- Mn16O31 [Cm]: r²SCAN+U density 4.71 g cm⁻³, energy relative to the most stable decomposition products 58 meV/atom
- Bi2 O6 Ti1 Zn1 [No. 146]: r2SCAN meta-GGA density 8.15 g cm⁻³, energy relative to the most stable decomposition products 31 meV/atom, cohesive energy per atom 4.74 eV/atom
- Cs3In4Bi4 [I4/mmm]: r²SCAN+rVV10 density 6.41 g cm⁻³, cohesive energy per atom 2.48 eV/atom, DOS(EF) 0.25 per eV per atom
- Ag1 Sb1 Sr1 [No. 194]: r2SCAN meta-GGA density 6.14 g cm⁻³, energy relative to the most stable decomposition products -99 meV/atom, cohesive energy per atom 3.28 eV/atom
- SrAuSiH [P3m1]: r2SCAN meta-GGA density 7.14 g cm⁻³, energy relative to the most stable decomposition products -16 meV/atom, DOS(EF) 0.34 per eV per atom
- Al3 Cu1 Pt1 Rh1 [No. 99]: DFT (PBEsol) density 9.090 g cm⁻³, mean nearest-neighbour (NN) spacing 2.585 Å, lattice parameter along the a axis 3.018 Å, unit-cell edge length c 8.875 Å, mean bond length between the Cu site and its 8 nearest neighbours 2.577 Å
- Co2 O5 Rb2 [No. 66]: r²SCAN+U density 3.38 g cm⁻³
- HP-Bi2O3 [P31c]: r²SCAN+rVV10 density 9.99 g cm⁻³, energy relative to the most stable decomposition products 27 meV/atom, cohesive energy per atom 4.05 eV/atom [experiment: Bi2O3 (P21/c): cohesive energy 3.61 eV per atom (heats of formation); Bi2O3 (α, P21/c): density 9.4 g/cm³ (X-ray density)]